{"compound": "rhombohedral GaS", "space_group": "R3̄m", "system": "point defect Hᵢ, growth conditions most conducive to defect formation", "method": "r2SCAN+rVV10 with HSE06 band edges", "energy of defect formation with the Fermi level at the gap centre [eV]": 1.84}
{"compound": "tetragonal Mn₂CrF₆", "space_group": "P4₂/mnm", "method": "r2SCAN + SOC", "MAE per unit volume [MJ/m³]": 0.52, "magnetic anisotropy ΔE [meV per magnetic atom]": 0.13}